We ran PBEsol on tetragonal Ba4Zn6TlGaSn8 [I-42m] and found that its unit cell volume (40 atoms) is 1028 Å³ and its volume per atom is 25.70 Å³.
We ran PBEsol on monoclinic Y2Zr2N3 [C2/m] and found that its volume of the conventional unit cell (Z = 2) is 211.4 Å³.
When orthorhombic MnPd2 [Immm] is calculated with PBEsol (remark: not the ground state), the cell volume is 86.41 Å³, the number of atoms in the cell is 6 and the volume per atom is 14.40 Å³.
When Pt2Mo-type VNi2 [Immm] is calculated with WC, the unit cell volume (Z = 2) is 66.13 Å³.
When rock-salt EuTe [Fm-3m] is calculated with rev-vdW-DF2, the unit cell volume is 270.1 Å³ and the number of formula units Z is 4.
When orthorhombic LaAgGa [Pmma] is calculated with r2SCAN, the unit-cell volume (Z = 2) is 148.5 Å³ and the volume per atom is 24.75 Å³.
We ran HSE06 on Ag4Cl2IBr [I-4] and found that its cell volume V is 488.2 Å³, its number of formula units Z is 2 and its volume per atom is 30.52 Å³.
When Y2Pt2In [P4/mbm] is calculated with r2SCAN+SOC, the unit cell volume is 219.2 Å³ and the number of formula units Z is 2.